First-principles data

r2SCAN run on Fe7Al (space group I4/mmm) finished: modulus of elasticity in shear = 69 GPa
PBEsol run on RbLiMgSe2 (space group I-4m2) finished: mean atomic volume = 26 Å³ per atom
r²SCAN with HSE06 band edges run on TaN/ZnTe(110) metal-semiconductor junction (remark: this method failed a lab check: a barrier's change between two contacts on one III–V crystal; this method failed a lab check: a barrier's change between two nitrides or other such compounds on Si or Ge) finished: E_c − E_F at the interface = 0.922 eV, E_F − E_v at the interface = 1.04 eV
r2SCAN run on Tm6Cu16Al7 (space group Fm-3m), dilute Ru solute (remark: it replaces Cu) finished: enthalpy of solution at saturation = 0.32 eV, volume change of the host lattice = 1.9 Å³ per solute atom
HSE06+SOC run on BiTeO4 (space group Cc), n-type carriers finished: Seebeck coefficient (1e+18 cm⁻³ doping, 600 K) = -660 μV K⁻¹, Seebeck coefficient (1e+19 cm⁻³ doping, 600 K) = -463 μV K⁻¹, Seebeck coefficient (1e+20 cm⁻³ doping, 600 K) = -276 μV K⁻¹, Seebeck coefficient (1e+21 cm⁻³ doping, 600 K) = -115 μV K⁻¹
RPA@r²SCAN run on AgPN2 (space group I-42d) finished: ΔE_f = -0.1 eV/atom
r2SCAN run on ZrTa2W3 (space group P2/m), at the lattice parameters of TiTa2W3 finished: average distance from each atom to its closest neighbor = 2.758 Å, average Zr-site bond length (8 nearest neighbors) = 2.797 Å
r²SCAN+rVV10 run on Rb2Zn2AsP (space group P-6m2), self-trapped hole (STH) (remark: no self-trapped carrier was found) finished: energy gain upon self-trapping = 0.00 eV